First-principles data

Calculations on copper at an interstitial site in orthorhombic BaCO3 (Pnma) with r2SCAN with HSE06 band edges (remark: further charges may be stable) yield a zero phonon line (hole capture at charge -1) of 4.43 eV, a relaxation energy (hole capture at charge -1) of 1.50 eV, a mean phonon energy (hole capture at charge -1) of 48 meV, a lower bound on the Huang Rhys factor (hole capture at charge -1) of 31.0, a classical barrier to nonradiative capture (hole capture at charge -1) of 1.43 eV and an emission peak if radiative (hole capture at charge -1) of 2.93 eV. Calculations on a nitrogen dopant on an oxygen site in Be2RbP3O10 (C2/c) (site 8f at 0.05 0.27 0.65) with r2SCAN with HSE06 band edges yield a zero phonon line (electron capture at charge 0) of 4.97 eV, a relaxation energy (electron capture at charge 0) of 1.54 eV, a mean phonon energy (electron capture at charge 0) of 101 meV, an emission peak if radiative (electron capture at charge 0) of 3.44 eV and an emission width at 300 K (electron capture at charge 0) of 0.95 eV.